Task: estimate the r²SCAN+rVV10 with HSE06 band edges result for an Ac$_\text{Zr}$ center in Cs$_{2}$Ac$_{2}$ZrSe$_{6}$ (#12) (Δμ at the growth limit of lowest defect ΔH$_{f}$) (remark: further charges may be stable).
Answer: formation energy with Fermi level at valence band top (charge +1) 1.83 eV and formation energy with Fermi level at valence band top (charge -1) 1.72 eV